## W2Te3Se in P3m1, #156
LDA results
unit cell volume: 139.0 Å³
number of formula units Z: 1

## Cu5Pd2O8 in Immm
r2SCAN results
unit cell volume (Z = 2): 379.8 Å³

## lutetium yttrium chloride LuYCl6 in R3, #146
r2SCAN+rVV10 results
unit cell volume (hexagonal axes): 695.5 Å³
number of formula units Z: 3
volume per atom: 28.98 Å³

## silver manganese cobalt oxide Ag2MnCoO3 in P2_12_12_1, #19
PBE+U results
unit cell volume (Z = 4): 425.0 Å³
volume per atom: 15.18 Å³

## LuBrI2 in P2_1/m, #11
HSE06+D3(BJ) results
unit cell volume (8 atoms): 274.1 Å³

## Co2Ni2InSnSb2 in Pmm2, #25
HISS results
unit cell volume: 131.4 Å³
number of atoms in the cell: 8
volume per atom: 16.43 Å³

## GeSnN2 in R-3m, #166
r2SCAN results
unit cell volume (hexagonal axes): 155.3 Å³
number of atoms in the cell: 12

## WSiO5 in C2/c, #15
r2SCAN results
unit cell volume: 352.2 Å³
number of formula units Z: 4
volume per atom: 12.58 Å³

## strontium platinum telluride SrPtTe in I4_1md, #109
PET-OMat-S (machine-learned potential) results
unit cell volume: 330.3 Å³
number of atoms in the cell: 12

## scandium gallium aluminum arsenide ScGaAl3As5 in Imm2, #44
LDA results
unit cell volume: 464.2 Å³
number of atoms in the cell: 20
volume per atom: 23.21 Å³

## FeZn2Ga intermetallic in I4/mmm, #139
r2SCAN results
unit cell volume: 106.1 Å³
number of atoms in the cell: 8
volume per atom: 13.26 Å³

## scandium copper gallium oxide ScCu2GaO4 in P-3m1, #164
LDA results
unit cell volume: 90.83 Å³
number of formula units Z: 1

## TaNbRh6 intermetallic in P4/mmm, #123
PBEsol results
unit cell volume: 113.7 Å³
number of atoms in the cell: 8

## barium copper antimonide BaCu2Sb2 in P4/nmm, #129
r2SCAN+rVV10 results
unit cell volume (10 atoms): 232.2 Å³

## SiGe in Pmma, #51
GFN1-xTB (tight binding) results
unit cell volume: 92.42 Å³
number of atoms in the cell: 4

## ReZn intermetallic in Pm-3m, #221
rSCAN results
unit cell volume: 27.47 Å³
number of formula units Z: 1

## cesium silver chromium chloride Cs2AgCrCl6 in R-3m, #166
r2SCAN results
unit cell volume (hexagonal axes, 60 atoms): 1679 Å³

## InBN2 in P-4m2, #115
PBEsol results
unit cell volume: 39.64 Å³
number of formula units Z: 1

## PbZnSe2 in I4/mcm
PET-MAD-S 1.6 (machine-learned potential) results
unit cell volume: 379.0 Å³
number of atoms in the cell: 16

## Mn4Co3Ni intermetallic in I4/mmm, #139
MACE-MPA-0 (machine-learned potential) results
unit cell volume: 193.4 Å³
number of formula units Z: 2

## wolframite nickel tungsten oxide
SevenNet-l3i5 (machine-learned potential) results
unit cell volume (12 atoms): 134.9 Å³

## BaSrTaSbO6 in R3, #146
r2SCAN+rVV10 results
unit cell volume (hexagonal axes, Z = 3): 480.6 Å³
volume per atom: 16.02 Å³

## gadolinium(III) oxide (Gd2O3) in R-3c, #167
HSE06 results
unit cell volume (hexagonal axes, 30 atoms): 459.9 Å³

## tellurium(IV) oxide (TeO2) in P4_32_12, #96
PBEsol results
unit cell volume: 173.0 Å³
number of formula units Z: 4

## FePd2Pt intermetallic in Fmmm, #69
HSE06 results
unit cell volume: 233.5 Å³
number of atoms in the cell: 16

## Ta10NiPt intermetallic in C2/m, #12
r2SCAN results
unit cell volume: 410.9 Å³
number of atoms in the cell: 24
volume per atom: 17.12 Å³

## Ba2CP2Br2 in C2/m, #12
vdW-DF3-opt2 results
unit cell volume: 456.7 Å³
number of atoms in the cell: 14

## Pt2Pd8MgInGe2 in I4/mmm, #139
PBEsol results
unit cell volume (Z = 2): 438.9 Å³

## C24H32Br2N4O6 in P-1, #2
r2SCAN+rVV10 results
unit cell volume (Z = 1): 622.9 Å³

## NiSb2Te5 in C2/m, #12
r2SCAN+rVV10 results
unit cell volume: 463.5 Å³
number of atoms in the cell: 16

## cerium iridium aluminum germanide CeIrAl4Ge2 in P4/mmm, #123
r2SCAN results
unit cell volume: 148.5 Å³
number of formula units Z: 1

## GaAlPAs in P3m1, #156
PET-OMat-S (machine-learned potential) results
unit cell volume: 177.9 Å³
number of atoms in the cell: 8
volume per atom: 22.23 Å³